{"compound": "half-Heusler TiCoAs", "method": "PET-OMat-S+D3(BJ) (machine-learned potential)", "incompressibility [GPa]": 174}
{"compound": "Mg2NCl", "space_group": "P63/mmc", "method": "GGA-PBEsol", "lowest q = 0 optical phonon frequency ν_opt (minus sign if imaginary) [1/cm]": 56.41, "mean κ_lat (T = 300 K) [W/(m·K)]": 10.46, "lattice thermal conductivity perpendicular to the c axis at room temperature [W/(m·K)]": 12.79, "c-axis component of the lattice thermal conductivity tensor at room temperature [W/(m·K)]": 5.803, "κ_l,avg (300 K, no isotope scattering) [W/(m·K)]": 11.03}
{"compound": "rhombohedral CuInTeS", "space_group": "R3m, #160", "system": "p-type conduction", "method": "HSE06 + spin-orbit coupling", "Seebeck coefficient S at T = 900 K and doping concentration 1e+18 cm⁻³ [uV/K]": -31, "Seebeck coefficient S at T = 900 K and doping concentration 1e+19 cm⁻³ [uV/K]": -30, "Seebeck coefficient S at T = 900 K and doping concentration 1e+20 cm⁻³ [uV/K]": -25, "Seebeck coefficient S at T = 900 K and doping concentration 1e+21 cm⁻³ [uV/K]": 43}
{"compound": "rhombohedral Au2SbTe", "space_group": "R-3m, #166", "method": "r²SCAN", "shear modulus of elasticity [GPa]": 21.9, "Young modulus [GPa]": 60.7, "Poisson's ratio": 0.39, "crystal density [g/cm³]": 11.3, "bulk modulus B [GPa]": 90.3, "universal anisotropy factor A_U": 6.3}
{"compound": "monoclinic CuBS2", "space_group": "P2_1, #4", "system": "p-type conduction", "method": "r2SCAN + spin-orbit coupling", "remark": "The undoped crystal's own electrons and holes change the coefficient by 10 μV/K or more up to 10¹⁸ per cm³ at 900 K, and the second set's often at heavier doping and lower temperature too. Those values hang on the gap, and on giving electrons and holes the same relaxation time. r2SCAN usually makes a gap too narrow. HSE06 gives these bands a gap of 1.96 eV", "Seebeck coefficient S at T = 600 K and doping concentration 1e+18 cm⁻³ [uV/K]": 769, "Seebeck coefficient S at T = 600 K and doping concentration 1e+19 cm⁻³ [uV/K]": 570, "Seebeck coefficient S at T = 600 K and doping concentration 1e+20 cm⁻³ [uV/K]": 374, "Seebeck coefficient S at T = 600 K and doping concentration 1e+21 cm⁻³ [uV/K]": 188}
{"compound": "trigonal SrMg5P4", "space_group": "P-3m1, #164", "method": "SevenNet-0+D3(BJ) (machine-learned potential)", "lowest q = 0 optical phonon frequency ν_opt (minus sign if imaginary) [1/cm]": 74.97}
{"compound": "R-3m MoB2(10-14) on F-43m ZnSe(110)", "method": "r2SCAN+rVV10", "remark": "this method failed a lab check: work of separation", "W_sep [J/m²]": 0.993}
{"compound": "monoclinic HfZrS3", "space_group": "C2/m, #12", "method": "r²SCAN", "C11 [GPa]": 163, "C12 [GPa]": 42.4, "C13 [GPa]": 55.3, "C22 [GPa]": 173, "C23 [GPa]": 61.2, "C33 [GPa]": 130}
{"compound": "cubic PdAg", "space_group": "Fd-3m, #227", "method": "HSE", "theoretical VBM–CBM gap [eV]": 0.0}
{"compound": "monoclinic FeRhO4", "space_group": "P2_1/c, #14", "method": "r2SCAN+U", "D(E_F) [per eV per atom]": 0.28}
{"compound": "trigonal TiNi2P2", "space_group": "P-3m1, #164", "method": "r²SCAN", "mean Bader atomic volume of titanium [Å3]": 9.7, "mean Bader atomic volume of nickel [Å3]": 11.3, "mean Bader atomic volume of phosphorus [Å3]": 16.9}
{"compound": "monoclinic YbMnF5", "space_group": "C2/c, #15", "method": "r2SCAN+U", "theoretical VBM–CBM gap [eV]": 0.2}
{"compound": "triclinic C4H8Cl2N8Zn", "space_group": "P-1, #2", "method": "r2SCAN+rVV10", "hull distance [meV atom⁻¹]": 101, "cohesive energy E_c [eV/atom]": 4.33, "crystal density [g/cm³]": 1.90}
{"compound": "spinel CdCr2Se4", "method": "HSE", "C33 [GPa]": 98.8, "C44 [GPa]": 38.7, "C66 [GPa]": 38.7}
{"compound": "orthorhombic Ca2Pt2Ge3", "space_group": "Cmcm, #63", "method": "r²SCAN", "plasma frequency ω_p [eV]": 3.09, "rms electron group velocity at E_F [×10⁵ m/s]": 5.11, "ρ·λ [×10⁻¹⁶ Ω m²]": 27.3, "lowest Drude plasma frequency [eV]": 2.37, "maximum plasma frequency [eV]": 3.75, "ρλ product along the best axis [×10⁻¹⁶ Ω m²]": 19.4}
{"compound": "hexagonal TiReSi", "space_group": "P-62m, #189", "method": "r²SCAN", "D(E_F) [per eV per atom]": 0.21}